Crystal & Space group & System & Method & Remark & Result \\
\hline
monoclinic Ca(N$_3$)$_2$·2H$_2$O & P2$_1$/c & - & r²SCAN+rVV10 shifted to the HSE06 gap & - & index of refraction at 589 nm for light polarized 7° from the c-axis 1.54; refractive index along the b axis at 589 nm 1.57; refractive index at 589 nm nearly normal to the bc plane 2.36 \\
ZrVSi/aluminum nitride (0001) & - & - & r²SCAN with HSE06 band edges & this method failed its lab check & electron Schottky barrier 2.48 eV; hole Schottky barrier 3.13 eV \\
tetragonal BaMg$_4$Ga$_2$Si & P4/mmm & - & HSE12 & - & frequency of the lowest Γ-point optical mode (negative values denote imaginary frequencies) 92.34 cm⁻¹ \\
orthorhombic SrAg$_{10}$Zn$_2$ & Fmmm & - & r²SCAN & - & bulk elastic modulus 84 GPa \\
tetragonal CaCd$_4$Zn$_2$ & I4/mmm & - & HSE & - & frequency of the lowest Γ-point optical mode (negative values denote imaginary frequencies) 47.31 cm⁻¹ \\
CaMgSe2 & R-3m & - & r²SCAN & - & energy above the hull (EAH) 27 meV atom⁻¹; atomisation energy per atom 4.08 eV atom⁻¹; density 3.98 g/cm^3 \\
tetragonal HfPd$_4$Zn$_5$ & P4/mmm & - & HSE & doubtful: it includes the strain energy of another functional's geometry & enthalpy of formation -0.6 eV atom⁻¹ \\
tetragonal Ca$_2$Rh$_4$Ge$_3$Sb & P$\bar{4}$m2 & - & r²SCAN & - & Sb quadrupolar coupling constant C$_Q$ (absolute value) 227 MHz; position of the highest-frequency peak in the antimony NQR spectrum 68.0 MHz \\
rhombohedral SrLa$_2$HfO$_6$ & R3 & n-type conduction & HSE06 + spin-orbit coupling & - & peak τ-scaled power factor σS²/τ at room temperature 3.6 ×10¹⁰ W/(m K² s); peak τ-scaled power factor σS²/τ at 600 K 11 ×10¹⁰ W/(m K² s); peak τ-scaled power factor σS²/τ at 900 K 20 ×10¹⁰ W/(m K² s) \\
trigonal CsPbBiI$_6$ & P312 & - & r²SCAN+rVV10 & - & density of states effective mass for electrons 2.5 m₀; conduction band effective density of states N$_c$ at room temperature 9.9e+19 cm^-3; spacing of the two lowest CBs 0.08 eV; m$_h$* 4.6 m₀; valence band DOS mass 5.1 m₀; effective density of states at the valence band edge at room temperature 2.9e+20 cm^-3 \\
FePd3B4 & Pmm2 & spins parallel & GGA-PBEsol & - & largest atomic spin magnetic moment 1.274 μB; DOS near E$_F$ (about ±0.4 eV) 0.389 states/eV per atom; spin polarization around the Fermi energy -23.08 % \\
monoclinic CuAgGe$_2$N$_2$O$_2$ & Pm & - & MACE-MPA-0 (machine-learned potential) & - & enthalpy of formation -0.6 eV atom⁻¹ \\
Ca2InBiN & P4/mmm & - & r²SCAN & - & imaginary part of the interband dielectric function at 3 eV 11; imaginary part of the interband dielectric function at 5 eV 8.2 \\
tetragonal Ba$_3$SrTi$_4$O$_{12}$ (110) & I4mm & terminated by a half layer of O over BaSrTi$_2$O$_2$, from the bulk band edges & HSE & - & surface ionization potential (IP) 6.9 eV \\
monoclinic AgAuTe$_2$ & C2/m & - & HSE & - & computed energy band gap 0.0 eV \\
monoclinic TlUBr$_6$ & Cc & - & r²SCAN+rVV10 & - & Bader volume averaged over Tl sites 32.4 Å^3; Bader volume averaged over U sites 18.6 Å^3; Bader volume averaged over Br sites 38.2 Å^3 \\
orthorhombic Ba$_2$SnSbTe$_5$ & Cmc2$_1$ & 121Sb nuclear gamma resonance (NGR) spectrum & r²SCAN+rVV10 & - & isomer shift (IS) at the Sb site relative to InSb -6.26 mm/s; antimony nuclear quadrupole coupling e²Qq -5.12 mm/s; zz component of the Sb electric-field-gradient tensor in its principal axis system 11.7 ×10²¹ V/m²; η$_Q$(Sb) 0.62 \\
orthorhombic BaY$_2$Te$_4$ & Pnma & substitutional Mg on the Y site (MgY), 4c site (0.06, 0.25, 0.39), most favorable growth conditions for this defect & r²SCAN+rVV10 with HSE06 band edges & - & formation energy E$_f$ of the defect with charge +1 for a Fermi level at the top of the valence band 1.18 eV; formation energy E$_f$ of the defect with charge 0 for a Fermi level at the top of the valence band 0.85 eV; formation energy E$_f$ of the defect with charge -1 for a Fermi level at the top of the valence band 0.89 eV \\
TiCu2Al & P63/mmc & neutral Ti-on-Al antisite, 32-atom cell & HSE & - & DOS near E$_F$ (about ±0.4 eV) 0.383 states/eV per atom \\
tetragonal Ag$_2$HgSiTe$_4$ & I$\bar{4}$2m & - & r²SCAN + spin-orbit coupling & The undoped crystal's own electrons and holes change the coefficient by 10 μV/K or more up to 10¹⁸ per cm³ at 300 K, up to 10¹⁹ at 600 K and up to 10²⁰ at 900 K, and the second set's often at heavier doping and lower temperature too. Those values, of which some even have their sign reversed, hang on the gap, and on giving electrons and holes the same relaxation time. r2SCAN usually makes a gap too narrow. HSE06 gives these bands a gap of 0.48 eV & intrinsic σ/τ at room temperature 0.13 ×10¹⁸ per Ω m s; intrinsic σ/τ at 600 K 0.76 ×10¹⁸ per Ω m s; intrinsic σ/τ at 900 K 2.2 ×10¹⁸ per Ω m s \\
tetragonal Li$_5$La$_5$Si$_4$N$_{12}$ & P$\bar{4}$b2 & vacancy on the Si sublattice (VSi) & HSE & - & double donor level (2+/1+) above E$_v$ 1.65 eV; double donor level (2+/1+) below E$_c$ 1.89 eV; transition level (2-/4-) above E$_v$ 2.28 eV; transition level (2-/4-) below E$_c$ 1.25 eV \\
diamond-cubic carbon & - & interstitial Mn diffusion, 1+ charge state & CCSD(T) embedded in RPA+ & - & 3D migration barrier 2.25 eV \\
tetragonal Zr$_5$Ti$_4$Ir$_4$ (110) & I4/m & 7.5-Å-thick slab & HSE & - & work function φ 3.3 eV \\
triclinic Li$_2$CaMoCl$_8$ & P$\bar{1}$ & - & r²SCAN+U+rVV10 & - & Néel point 9.0 K; magnetic ordering temperature in the mean-field approximation 14 K; Weiss constant θ 11 K; magnon bandwidth 6.8 meV; spin-wave velocity v$_{sw}$ (maximum) 0.81 km s⁻¹; minimum spin-wave velocity 0.38 km s⁻¹ \\